Simulation summary

CsBe2Cl5 (C2); hybrid DFT (HSE06); theoretical electronic band gap: 7.4 eV